Calculations on Ag2PtF6 (#136) with DFT-HSE06 yield a theoretical minimum direct energy gap of 3.44 eV, a theoretical electronic band gap E_g with SOC included of 3.35 eV and a theoretical minimum direct band gap with spin-orbit coupling of 3.45 eV. With DFT-r2SCAN, we obtain for NaLi2PuCl6 (#146) a magnitude of m_s(Pu) with SOC of 4.55 μB and a total spin magnetic moment with spin-orbit coupling of 4.85 μB per formula unit. Calculations on NaGeTe2 (#2) with DFT-r2SCAN yield a heat of formation of -0.53 eV atom⁻¹. With r2SCAN+U+rVV10, we obtain for MnO2 (#186) an effective density of states at the valence band edge at 300 K of 1.2e+21 cm^-3, a separation of the two highest valence bands in the VBM spin channel of 0.00 eV and an energy distance to the opposite-spin VBM of 0.18 eV.